LaRhS3 in Pnma by DFT-r2SCAN -> maximum polar LO phonon wavenumber 346 1/cm
ordered GaSb0.5P0.5 in P-4m2 by r²SCAN and r²SCAN+rVV10 -> maximum polar LO phonon wavenumber 345 1/cm
H3NiO7STb in P212121 by r²SCAN+U and HSE06 -> maximum polar LO phonon wavenumber 3800 1/cm
MgCr2Sb2(PO4)4 in P-1 by r²SCAN+U and HSE06 -> maximum polar LO phonon wavenumber 1287 1/cm
N2SeZr2 in P63/mmc by DFT-r2SCAN -> maximum polar LO phonon wavenumber 658 1/cm
Ba2P2Si in P21/c by r²SCAN and r²SCAN+rVV10 -> maximum polar LO phonon wavenumber 526 1/cm
tungstic oxide in P21/c by DFT-r2SCAN -> maximum polar LO phonon wavenumber 1039 1/cm
C16H8O10V2 in I4122 by r²SCAN+rVV10 and HSE06 -> maximum polar LO phonon wavenumber 3788 1/cm
Ba2O8Ru3 in C2/m by r²SCAN and HSE06 -> maximum polar LO phonon wavenumber 670 1/cm
indium(III) bromide in C2/m by r²SCAN and r²SCAN+rVV10 -> maximum polar LO phonon wavenumber 225 1/cm
K4P2PdS8 in P-1 by r²SCAN and r²SCAN+rVV10 -> maximum polar LO phonon wavenumber 625 1/cm
FeNi2O12P3Sr in Imma by r²SCAN+U and PBEsol+U -> maximum polar LO phonon wavenumber 1173 1/cm
spinel zinc aluminum selenide by DFT-r2SCAN -> maximum polar LO phonon wavenumber 386 1/cm
spinel nickel germanate by PBEsol+U -> maximum polar LO phonon wavenumber 741 1/cm
MnO8Sb2V in Cmmm by r²SCAN+U and HSE06 -> maximum polar LO phonon wavenumber 802 1/cm
Al4O7Sn in Pmn21 by DFT-r2SCAN -> maximum polar LO phonon wavenumber 1013 1/cm
CoGeNa2O4 in Pc by r²SCAN+U and HSE06 -> maximum polar LO phonon wavenumber 796 1/cm
CuPrSe2 in P21/c by DFT-r2SCAN -> maximum polar LO phonon wavenumber 214 1/cm
GaSbTe3 in P21/m by r²SCAN and r²SCAN+rVV10 -> maximum polar LO phonon wavenumber 242 1/cm
monoclinic lanthanum tantalate by DFT-r2SCAN -> maximum polar LO phonon wavenumber 839 1/cm
B4HoMo in Pbam by DFT-r2SCAN -> maximum polar LO phonon wavenumber 845 1/cm
SCBO in I-42m by r²SCAN and HSE06 -> maximum polar LO phonon wavenumber 1424 1/cm
ordered Mg0.8Zn0.2Se in R3m by r²SCAN and r²SCAN+rVV10 -> maximum polar LO phonon wavenumber 348 1/cm
ordered Cd0.5Zn0.5O in Pmn21 by DFT-r2SCAN -> maximum polar LO phonon wavenumber 539 1/cm
BiAlTeCl4 in I-4 by r²SCAN and r²SCAN+rVV10 -> maximum polar LO phonon wavenumber 529 1/cm
Bi4O11V2 in Cm by DFT-r2SCAN -> maximum polar LO phonon wavenumber 959 1/cm
CrFeMgO4 in Imma by r²SCAN+U and HSE06 -> maximum polar LO phonon wavenumber 707 1/cm
ferroelectric sodium nitrite by DFT-r2SCAN -> maximum polar LO phonon wavenumber 1385 1/cm
AgF4Rh in P21/c by DFT-r2SCAN -> maximum polar LO phonon wavenumber 591 1/cm
Cs2Pt3S6U in Fmmm by r²SCAN+rVV10 and PBEsol+U -> maximum polar LO phonon wavenumber 346 1/cm
beta-CoCsO2 by r²SCAN+U and HSE06 (remark: has imaginary modes) -> maximum polar LO phonon wavenumber 818 1/cm
MgNiSiO4 in Pnma by r²SCAN+U and HSE06 -> maximum polar LO phonon wavenumber 1065 1/cm